DFT results

* alpha-W: r2SCAN vibrational Helmholtz free energy at 50 K 30 meV per atom, vibrational Helmholtz free energy at 100 K 27 meV per atom, vibrational Helmholtz free energy at 200 K 10 meV per atom, vibrational Helmholtz free energy at 298 K -19 meV per atom, vibrational Helmholtz free energy at 600 K -149 meV per atom, vibrational Helmholtz free energy at 1000 K -382 meV per atom
* half-Heusler ZrCoBi: r2SCAN vibrational Helmholtz free energy at 50 K 30 meV per atom, vibrational Helmholtz free energy at 100 K 26 meV per atom, vibrational Helmholtz free energy at 200 K 7 meV per atom, vibrational Helmholtz free energy at 298 K -23 meV per atom, vibrational Helmholtz free energy at 600 K -157 meV per atom, vibrational Helmholtz free energy at 1000 K -395 meV per atom
* CrTeS4 (P2/m): r2SCAN+rVV10 vibrational Helmholtz free energy at 50 K 40 meV per atom, vibrational Helmholtz free energy at 100 K 38 meV per atom, vibrational Helmholtz free energy at 200 K 24 meV per atom, vibrational Helmholtz free energy at 298 K 1 meV per atom, vibrational Helmholtz free energy at 600 K -113 meV per atom, vibrational Helmholtz free energy at 1000 K -323 meV per atom
* ZnGeAsP (#160): r2SCAN vibrational Helmholtz free energy at 50 K 37 meV per atom, vibrational Helmholtz free energy at 100 K 34 meV per atom, vibrational Helmholtz free energy at 200 K 17 meV per atom, vibrational Helmholtz free energy at 298 K -10 meV per atom, vibrational Helmholtz free energy at 600 K -135 meV per atom, vibrational Helmholtz free energy at 1000 K -359 meV per atom
* AsP$_{3}$ (#8): r2SCAN+rVV10 vibrational Helmholtz free energy at 50 K 46 meV per atom, vibrational Helmholtz free energy at 100 K 43 meV per atom, vibrational Helmholtz free energy at 200 K 28 meV per atom, vibrational Helmholtz free energy at 298 K 4 meV per atom, vibrational Helmholtz free energy at 600 K -109 meV per atom, vibrational Helmholtz free energy at 1000 K -317 meV per atom
* Sr2GdCu2RuO8 (P4/mbm): r2SCAN vibrational Helmholtz free energy at 50 K 54 meV per atom, vibrational Helmholtz free energy at 100 K 52 meV per atom, vibrational Helmholtz free energy at 200 K 41 meV per atom, vibrational Helmholtz free energy at 298 K 21 meV per atom, vibrational Helmholtz free energy at 600 K -79 meV per atom, vibrational Helmholtz free energy at 1000 K -268 meV per atom
* Cu$_{3}$ZnF$_{8}$ (#1): r2SCAN vibrational Helmholtz free energy at 50 K 48 meV per atom, vibrational Helmholtz free energy at 100 K 45 meV per atom, vibrational Helmholtz free energy at 200 K 30 meV per atom, vibrational Helmholtz free energy at 298 K 7 meV per atom, vibrational Helmholtz free energy at 600 K -105 meV per atom, vibrational Helmholtz free energy at 1000 K -311 meV per atom
* RhNbO4 (I41md): r2SCAN vibrational Helmholtz free energy at 50 K 73 meV per atom, vibrational Helmholtz free energy at 100 K 72 meV per atom, vibrational Helmholtz free energy at 200 K 65 meV per atom, vibrational Helmholtz free energy at 298 K 51 meV per atom, vibrational Helmholtz free energy at 600 K -27 meV per atom, vibrational Helmholtz free energy at 1000 K -185 meV per atom